According to DFT (r2SCAN), Cr<sub>5</sub>B [I4/mmm] has a unit-cell volume (12 atoms) of 144.6 Å³ and a volume per atom of 12.05 Å³. According to DFT (r2SCAN), Co<sub>4</sub>Al<sub>3</sub>Ge [Pmmm] has a unit-cell volume of 91.84 Å³, a number of formula units Z of 1 and a volume per atom of 11.48 Å³. According to DFT (PBEsol), CaMnSb<sub>2</sub> [P4/nmm] has a unit-cell volume of 192.0 Å³ and a number of atoms in the cell of 8. At the hybrid DFT (HSE06) level, Zn<sub>2</sub>GeO<sub>4</sub> [Imma] shows a unit-cell volume of 592.7 Å³ and a number of formula units Z of 8.